First-principles data

Formula  Space group  Case  Functional  Remark  Result
tetragonal CHfNNb  P4/mmm, No. 123  -  HSE06 hybrid DFT  doubtful: it includes the strain energy of another functional's geometry  energy of formation -1.27 eV/atom
cubic IrLaP  P213, No. 198  -  r2SCAN meta-GGA  -  electrons per atom (filled shells, La 5d) 2.1; band centre from the Fermi level (filled shells, La 5d) -2.79 eV; electrons per atom (filled shells, La 4f) 0.2; band centre from the Fermi level (filled shells, La 4f) -2.10 eV; electrons per atom (filled shells, Ir 5d) 8.1; band centre from the Fermi level (filled shells, Ir 5d) -3.13 eV
triclinic Ho4O12Zr3  P-1, No. 2  -  HSE06 hybrid DFT  4f levels left out  theoretical least direct gap 5.99 eV
Rh2Cd5  Pbam  -  r2SCAN meta-GGA  -  absorption of a small sphere in water (400 to 700 nm) 17 μm²/μm³; absorption of a small sphere in water (700 to 1350 nm) 6.3 μm²/μm³
monoclinic RhS8Ti4  C2/m, No. 12  -  r2SCAN meta-GGA  -  volume 17.8 Å³/atom
tetragonal Al3LaMg4  P4/mmm, No. 123  -3% biaxial strain in the (100) plane  PET-MAD-S 1.6 (machine-learned potential)  -  energy relative to the unstrained cell 12.50 meV/atom; mean in-plane stress, positive in tension -3.024 GPa
GaAs  -  Ag migration by the interstitial mechanism, zinc-blende, charge +1  r2SCAN meta-GGA  -  migration barrier (in all three dimensions) 0.28 eV
MgZr3Co3Ru  Cm  -  r2SCAN meta-GGA  -  net moment 0.22 μB/atom
monoclinic C5Nb5Ti  C2/m, No. 12  -  r2SCAN meta-GGA  -  reflectance (450 nm) 47 %; reflectance (550 nm) 52 %; reflectance (633 nm) 52 %; reflectance (650 nm) 52 %
orthorhombic AlBa4O8Sb  Cmmm, No. 65  -  r2SCAN meta-GGA  -  energy above hull 0.0 meV/atom; cohesive energy 5.42 eV/atom; density 6.38 g/cm³; formation energy with spin-orbit coupling -2.778 eV/atom
VSbO3  Pnma  -  r2SCAN+U  -  volume 11.8 Å³/atom
monoclinic Br2GeSeSr4  P2/m, No. 10  -  DFT-LDA  -  volume 31.0 Å³/atom
monoclinic Al11CaNb  C2/m, No. 12  -  r2SCAN meta-GGA  -  mean Bader charge (Ca) 1.35 e; mean Bader charge (Nb) -0.83 e; mean Bader charge (Al) -0.05 e
Rb2PdPtO4  Amm2  -  r2SCAN meta-GGA  -  lattice constant a 5.991 Å; lattice constant b 4.769 Å; lattice constant c 12.05 Å; density 5.176 g/cm³; mean distance to the nearest neighbour 2.181 Å; shortest distance from O to its first shell of neighbours 1.964 Å
monoclinic Mo2O8Ta  C2/m, No. 12  -  MACE-MPA-0 (machine-learned potential)  -  shear modulus (Hill average) 22.65 GPa; Young's modulus (Hill average) 54.79 GPa; Poisson's ratio (Hill average) 0.209; longitudinal speed of sound in a polycrystal 3.665 km/s; transverse speed of sound in a polycrystal 2.223 km/s; elastic Debye temperature 287.3 K
RaIn2Br6  R3  -  MS1  doubtful  hole mass (harmonic mean over directions) 2.890 m_e